Calculated properties

[r2SCAN+rVV10 with HSE06 band edges] gallium arsenide (110)/scandium aluminate (100) heterojunction: valence offset (film less substrate) = 3.44 eV, conduction offset (film less substrate) = -1.79 eV